Crystal	Symmetry	System	Functional	Result
copper indium ruthenium oxide (Cu2InRuO6)	P-1, triclinic	-	r2SCAN	NV (300 K) 2.3e+20 cm^-3; valence-band separation Ev1 − Ev2 within the VBM spin channel 0.14 eV; separation of the valence-band edges of the two spin channels 0.27 eV
Pd-Au-Al compound PdAu2Al6	C2/m, monoclinic	neutral Al vacancy (next to 6 Al, 2 Au and 2 Pd), calculated in a cell of 45 atoms	HISS	mean density of states in a window of roughly ±0.4 eV centred on EF 0.283 states/eV per atom